First-principles data

amorphous B2Si2O7 on 4H-SiC by r²SCAN with hybrid band edges (remark: a learned potential made the glass) -> hole tunneling barrier 3.477 eV
LuW deposited on a-Al2O3 by r²SCAN with HSE06 band edges (remark: a learned potential made the glass; doubtful) -> barrier height ΦBp 4.936 eV
a-NbYO4/GaN heterojunction by r²SCAN with hybrid band edges (remark: a learned potential made the glass) -> hole tunneling barrier 1.34 eV
amorphous HfZnO3 on GaN by r²SCAN with hybrid band edges (remark: a learned potential made the glass) -> hole tunneling barrier 0.839 eV
amorphous Hf0.9P0.1O2.05 on GaN by r²SCAN with hybrid band edges (remark: a learned potential made the glass) -> hole tunneling barrier 1.061 eV
crystalline NbOs deposited on a-HfO2, interfacial oxygen 7 nm⁻² by r²SCAN with HSE06 band edges (remark: a learned potential made the glass; doubtful) -> barrier height ΦBp 3.528 eV
crystalline MoW deposited on a-ZrO2, interfacial oxygen 2 nm⁻² by r²SCAN with HSE06 band edges (remark: a learned potential made the glass; doubtful) -> barrier height ΦBp 3.785 eV
crystalline Zr3TaC4 deposited on a-Al2O3 by r²SCAN with HSE06 band edges (remark: a learned potential made the glass; doubtful) -> barrier height ΦBp 4.285 eV
Be deposited on a-ZrO2 by r²SCAN with HSE06 band edges (remark: a learned potential made the glass; doubtful) -> barrier height ΦBp 4.203 eV
crystalline Mo3AlN4 deposited on a-HfSiO4, interfacial oxygen 4.5 nm⁻² by r²SCAN with HSE06 band edges (remark: a learned potential made the glass; doubtful) -> barrier height ΦBp 3.594 eV
Tl3Zr deposited on a-Al2O3 by r²SCAN with HSE06 band edges (remark: a learned potential made the glass; doubtful) -> barrier height ΦBp 4.617 eV
Al3Ga deposited on a-HfSiO4 by r²SCAN with HSE06 band edges (remark: a learned potential made the glass; doubtful) -> barrier height ΦBp 4.76 eV
a-Al2O3/InP(100) heterojunction by r²SCAN with hybrid band edges (remark: a learned potential made the glass; this method failed its lab check) -> hole tunneling barrier 3.20 eV, Ec(Al2O3) − Ev(InP) 3.92 eV
a-Zr0.6Hf0.4O1.22N0.52/GaN heterojunction by r²SCAN with hybrid band edges (remark: a learned potential made the glass) -> hole tunneling barrier 0.051 eV
BiPt deposited on a-Al2O3 by r²SCAN with HSE06 band edges (remark: a learned potential made the glass; doubtful) -> barrier height ΦBp 4.218 eV
Hf3Pt on amorphous HfO2 by r²SCAN with HSE06 band edges (remark: a learned potential made the glass; doubtful) -> barrier height ΦBp 4.47 eV